With rev-vdW-DF2, we obtain for a sheet of MnS2 in R-3m (2 layers) an energy of cleavage of 0.37 J/m^2. With r²SCAN+U, we obtain for UNa2RbBr6 in No. 146 a formation energy per atom of -1.84 eV per atom. Calculations on Ba2YAgO4 in P4/mmm (at 5 GPa) with PET-OMat-S (machine-learned potential) yield a mean atomic volume of 19.5 A^3/atom. Calculations on brookite TiO2 (010) in No. 61 (d_slab = 4.6 Å) with HSE06 yield a calculated lowest direct band-gap energy E_dir of 5.056 eV. When bulk TiO2 (brookite, Pbca) is measured, the band gap is 3.2 eV (direct). With r²SCAN shifted to the HSE06 gap, we obtain for half-Heusler LuNiSb in F-43m a direct contribution to the absorption coefficient at 589 nm of 37 per μm and an ideal PCE at 0.5 μm absorber thickness (direct transitions only) of 2.5 %. Calculations on VSrCsO4 in No. 11 with r2SCAN (remark: elastically unstable) yield a D_calc of 3.97 g/cm^3. Calculations on AlHSe in No. 58 with r²SCAN+rVV10 yield a m*_DOS,h of 1.9 m₀, an effective density of states in the valence band at 300 K of 6.5e+19 cm⁻³ and an E(VB) − E(VB−1) of 0.20 eV. Calculations on hole carriers in Mo3Bi10O24 in No. 5 with HSE06+SOC (remark: The holes are so heavy that they may hop rather than move in bands, which the calculation assumes) yield a thermoelectric power (TEP) at 600 K with doping of 1e+18 per cubic centimetre of 789 μV/K, a thermoelectric power (TEP) at 600 K with doping of 1e+19 per cubic centimetre of 591 μV/K, a thermoelectric power (TEP) at 600 K with doping of 1e+20 per cubic centimetre of 392 μV/K and a thermoelectric power (TEP) at 600 K with doping of 1e+21 per cubic centimetre of 195 μV/K. Calculations on CaSbF5 in No. 14 with r2SCAN yield a stiffness coefficient c44 of 30.8 GPa, a stiffness coefficient c55 of 10.7 GPa, a stiffness coefficient c66 of 55.6 GPa, a stiffness coefficient c15 of -14.2 GPa, a stiffness coefficient c25 of -3.8 GPa and a stiffness coefficient c35 of -17.4 GPa. Calculations on a dilute Cr dopant in GaHf3C2 in No. 194 with PBEsol yield a solution energy of Cr of 0.81 eV, a solution energy of Cr referenced to its chemical potential at saturation of 0.85 eV and a volume change per Cr solute atom of -9.9 Å3. With r2SCAN, we obtain for Sr4Th3PuN8 in R-3m a ΔE_hull of 18 meV atom⁻¹, a cohesive energy (E_coh) of 5.63 eV per atom, a D_calc of 8.14 g/cm^3 and a DFT+SOC formation energy of -1.475 eV per atom. With r2SCAN, we obtain for Ga2Ta3TiC2 in No. 156 a density of states at the Fermi level of 0.36 per eV per atom. With PBEsol+DMFT, we obtain for MnTe2 in No. 166 a maximum long-time d-shell magnetic moment in the paramagnetic phase of 3.076 μB and a maximum equal-time d-shell moment of 3.315 μB. With HSE06+SOC, we obtain for electrons in ilmenite CdSnO3 in R-3 a thermoelectric power (TEP) at 900 K with doping of 1e+18 per cubic centimetre of -446 μV/K, a thermoelectric power (TEP) at 900 K with doping of 1e+19 per cubic centimetre of -252 μV/K and a thermoelectric power (TEP) at 900 K with doping of 1e+20 per cubic centimetre of -94 μV/K. Calculations on NpHgNaCl6 in No. 149 with HSE06 yield a calculated Eg of 0.73 eV. With r²SCAN+U, we obtain for a neutral arsenic vacancy in Ni5O12As2 in No. 5 (μ_As at the As-rich limit) a variation of the total magnetic moment of -1 μB.